Within r²SCAN with hybrid band edges, amorphous Ti<sub>0.9</sub>Zr<sub>0.1</sub>O<sub>2</sub> in contact with GaSb (remark: a learned potential made the glass; this method failed its lab check) is found to have a hole barrier from GaSb into Ti<sub>0.9</sub>Zr<sub>0.1</sub>O<sub>2</sub> of 3.571 eV.
Within r²SCAN with hybrid band edges, amorphous Nb0.7Ga0.3O2.2 on GaN (remark: a learned potential made the glass) is found to have a hole barrier from GaN into Nb<sub>0.7</sub>Ga<sub>0.3</sub>O<sub>2.2</sub> of 1.37 eV.
Within r²SCAN with HSE06 band edges, a crystalline W<sub>3</sub>HfC<sub>4</sub>/amorphous HfO<sub>2</sub> gate stack (remark: a learned potential made the glass; doubtful) is found to have a p-type SBH of 3.988 eV.
a largely disordered Mg<sub>3</sub>W/amorphous Al<sub>2</sub>O<sub>3</sub> gate stack, interfacial oxygen 2 nm⁻² was studied in r²SCAN with HSE06 band edges (remark: a learned potential made the glass; doubtful), where its p-type SBH equals 4.911 eV.